Computed values

r2SCAN+D4 run on MoTe2 (Pmn2_1, orthorhombic) finished: volume of the unit cell = 315.4 Å³, number of formula units Z = 4
PBE+D3(BJ) run on SbScSeTe2 (R3m, rhombohedral) finished: volume of the unit cell (hexagonal axes, Z = 3) = 416.1 Å³
r2SCAN+rVV10 run on Ag2ScSn3Te6 (C2/m, monoclinic) finished: volume of the unit cell = 683.5 Å³, number of formula units Z = 2
AM05 run on rhombohedral B4C (R-3m) finished: volume of the unit cell (hexagonal axes) = 329.4 Å³, number of atoms in the cell = 45
r2SCAN run on Na2HfF6 (P-3m1, trigonal) finished: volume of the unit cell (9 atoms) = 128.5 Å³
PET-OMAD-S (machine-learned potential) run on Al2B3N5 (R3m, rhombohedral) finished: volume of the unit cell (hexagonal axes, Z = 3) = 230.2 Å³, volume per atom = 7.673 Å³
r2SCAN+rVV10 run on Ba2Ag2C3S3 (R-3m, rhombohedral) finished: volume of the unit cell (hexagonal axes, Z = 6) = 1249 Å³
r2SCAN run on RuNiPtAl (F-43m, cubic) finished: volume of the unit cell = 216.5 Å³, number of atoms in the cell = 16
MACE-MPA-0 (machine-learned potential) run on La5YTa2O14 (C2/m) finished: volume of the unit cell = 658.9 Å³, number of formula units Z = 2, volume per atom = 14.97 Å³
HSE06 run on VWSi2C4 (P3m1, trigonal) finished: volume of the unit cell (Z = 1) = 88.12 Å³
MS0 run on wurtzite BeO (P63mc) finished: volume of the unit cell = 27.31 Å³, number of formula units Z = 2
r2SCAN+D3(BJ) run on Sn3ZrS7Te (P3m1) finished: volume of the unit cell = 286.3 Å³, number of atoms in the cell = 12